Calculations on Ti2ZrMoSi4 in C2/m with r2SCAN meta-GGA yield a unit-cell volume (Z = 2) of 253.0 Å³ and a volume per atom of 15.81 Å³.